Simulation summary

crystal & symmetry & method & cell volume per atom [Å³ per atom] \\
\hline
CuVN2 & I-42d & DFT-r2SCAN & 11 \\